Simulation summary

Calculations on Ba2La3Te6 (C2/m) with r2SCAN+rVV10 yield an elastic stiffness constant C44 of 26.3 GPa, an elastic stiffness constant C55 of 26.8 GPa, an elastic stiffness constant C66 of 19.7 GPa, an elastic stiffness constant C15 of -13.3 GPa, an elastic stiffness constant C25 of 11.8 GPa and an elastic stiffness constant C35 of -0.6 GPa.

With r2SCAN, we obtain for Sc6AsSe5 (C2/m) an elastic stiffness constant C11 of 145 GPa, an elastic stiffness constant C12 of 47.5 GPa, an elastic stiffness constant C13 of 60.3 GPa, an elastic stiffness constant C22 of 143 GPa, an elastic stiffness constant C23 of 63.4 GPa and an elastic stiffness constant C33 of 129 GPa.